DFT results

We ran mBEEF on cubic TiFeNiZn in F4̄3m (in the TiFeNiAl lattice) (remark: doubtful) and found that its magnetic moment is 0.02 μB/atom.
We ran r²SCAN with spin–orbit coupling on electron transport in covellite cupric sulfide (remark: The undoped crystal's own electrons and holes change the coefficient by 10 μV/K or more up to 10²¹ per cm³ at 300 K, up to 10²¹ at 600 K and up to 10²¹ at 900 K, and the second set's often at heavier doping and lower temperature too. Those values, of which some even have their sign reversed, hang on the overlap, and on giving electrons and holes the same relaxation time. r2SCAN can close a real gap. HSE06 gives these bands no gap) and found that its Seebeck coefficient at 900 K (doping 1e+18 per cm³) is 24 μV/K, its Seebeck coefficient at 900 K (doping 1e+19 per cm³) is 24 μV/K, its Seebeck coefficient at 900 K (doping 1e+20 per cm³) is 24 μV/K and its Seebeck coefficient at 900 K (doping 1e+21 per cm³) is 27 μV/K.
When As on Y's site in amorphous Y2O3 (mean over sites) is calculated with HSE (remark: this method failed its lab check; a learned potential made the glass), the transition level above valence band (+2/+1) is 2.94 eV, the transition level below conduction band (+2/+1) is 2.21 eV, the transition level above valence band (+1/0) is 1.47 eV, the transition level below conduction band (+1/0) is 3.68 eV, the transition level above valence band (0/-1) is 3.98 eV and the transition level below conduction band (0/-1) is 1.18 eV.
When cubic TaW in Fd3̄m is calculated with r²SCAN, the permittivity at 633 nm (ε2) is 22.
When triclinic Hg₂ReO₅ in P1̄ is calculated with r²SCAN, the magnetic moment is 0.00 μB/atom.
When MnAuTe2 in P21/m is calculated with r²SCAN+rVV10, the nearest neighbours (Au–Te) is 2.59 Å and the nearest neighbours (Mn–Te) is 2.74 Å.
When a chlorine substitutional on selenium in trigonal InSiSe₃ in P3̄1m is calculated with HSE (remark: further charges may be stable), the transition level above valence band (+1/0) is 1.62 eV and the transition level below conduction band (+1/0) is 0.01 eV.
When Mg2Pd5Au in I4/mmm is calculated with r²SCAN, the field gradient Vzz (Mg) is 0.18 ×10²¹ V/m², the field gradient's asymmetry (Mg) is 0.24, the quadrupole coupling size (Mg) is 0.875 MHz and the highest NQR line (Mg) is 0.259 MHz.
We ran r²SCAN on Sr5InAl2 in I4/mcm and found that its nearest neighbours (Al–Al) is 2.54 Å, its nearest neighbours (Sr–Al) is 3.45 Å and its nearest neighbours (Sr–In) is 3.63 Å.
When O vacancy in PbSb2O6-type CaSb2O6 in P-31m is calculated with DD-RSH-CAM (remark: further charges may be stable), the transition level above valence band (+2/0) is 4.08 eV, the transition level below conduction band (+2/0) is 2.62 eV, the transition level above valence band (0/-1) is 6.01 eV, the transition level below conduction band (0/-1) is 0.68 eV and the transition level above valence band (-1/-2) is 6.44 eV.
When orthorhombic Re₃Al₅ in Cmmm (in the Mn₃Al₅ lattice) is calculated with BEEF-vdW, the density of states within about 0.4 eV of the Fermi level is 0.729 states/eV per atom.
When AuSbTe in C2/c is calculated with r²SCAN+rVV10, the mean Bader charge (Au) is -0.43 e, the mean Bader charge (Sb) is 0.52 e and the mean Bader charge (Te) is -0.08 e.